Calculated properties

| Crystal | Space group | Theory | Result |
|---|---|---|---|
| Pb2FeNbO6 | Fm-3m | CHGNet 0.3.0 (machine-learned potential) | unit cell volume 530.0 Å³; number of formula units Z 4 |
| tetragonal FePt$_2$Zn | P4/mmm | PET-OMat-S (machine-learned potential) | unit cell volume 57.28 Å³; number of atoms in the cell 4 |
| monoclinic Ni$_4$CuSn | C2/m | SevenNet-0 (machine-learned potential) | unit cell volume (Z = 2) 148.6 Å³ |
| orthorhombic La$_3$Bi$_7$ | Cmmm | PBEsol | unit cell volume 610.8 Å³; number of atoms in the cell 20 |
| tetragonal AgCuHgSnTe$_4$ | I$\bar{4}$ | r²SCAN | unit cell volume (Z = 2) 512.5 Å³ |
| trigonal CoAuCu | P3m1 | r2SCAN+rVV10 | unit cell volume (Z = 1) 40.75 Å³; volume per atom 13.58 Å³ |
| rhombohedral Sc$_2$SiSe | R$\bar{3}$m | r²SCAN | unit cell volume (hexagonal axes) 247.7 Å³; number of atoms in the cell 12; volume per atom 20.65 Å³ |
| CeNiBi2 | P4/nmm | r2SCAN+rVV10 | unit cell volume (Z = 2) 199.5 Å³ |
| monoclinic Mn$_4$Rh$_4$PdSb | C2/m | r2SCAN+rVV10 | unit cell volume 292.8 Å³; number of formula units Z 2 |
| orthorhombic B$_4$PAsSb$_2$ | Pmm2 | HSE06 | unit cell volume (8 atoms) 120.7 Å³ |
| tetragonal ordered AlSb$_{0.5}$As$_{0.5}$ | P4/mmm | OFR2 | unit cell volume (4 atoms) 83.03 Å³; volume per atom 20.76 Å³ |
| orthorhombic Sc$_2$NiSb | Amm2 | LDA | unit cell volume (8 atoms) 150.3 Å³; volume per atom 18.79 Å³ |